Computed values

Experimentally, Na (Im-3m) at ambient pressure has a Grüneisen parameter of 1.3, a heat capacity of 28.23 J/(mol K) (single crystal, 298.15 K) and a standard entropy of 51.2 J/(mol K) (298 K). Experimentally, Na (bcc, Im-3m) at ambient pressure has a linear thermal expansion coefficient of 72 10⁻⁶/K (273 to 373 K). Calculations on body-centered cubic sodium (Na) (at 2 GPa) with DFT (PBEsol) yield a directionally averaged linear coefficient of thermal expansion (CTE) at 300 K of 29.16 ppm/°C, a Grüneisen γ(300 K) of 0.949, a Cp at 300 K of 25.25 J/(mol K) and a S(298.15 K) of 44.19 J/(mol K).